r²SCAN + SOC run on Ba2PdHfO6 (space group Fm-3m), electron transport finished: S at carrier concentration 1e+18 cm⁻³ and T = 600 K = -731 μV K⁻¹, S at carrier concentration 1e+19 cm⁻³ and T = 600 K = -533 μV K⁻¹, S at carrier concentration 1e+20 cm⁻³ and T = 600 K = -336 μV K⁻¹, S at carrier concentration 1e+21 cm⁻³ and T = 600 K = -148 μV K⁻¹
r²SCAN + SOC run on rock-salt InN (space group Fm-3m), electron transport (remark: The undoped crystal's own electrons and holes change the coefficient by 10 μV/K or more up to 10¹⁸ per cm³ at 600 K and up to 10¹⁹ at 900 K, and the second set's often at heavier doping and lower temperature too. Those values hang on the gap, and on giving electrons and holes the same relaxation time. r2SCAN usually makes a gap too narrow. HSE06 gives these bands a gap of 0.96 eV) finished: S at carrier concentration 1e+18 cm⁻³ and T = 600 K = -176 μV K⁻¹, S at carrier concentration 1e+19 cm⁻³ and T = 600 K = -115 μV K⁻¹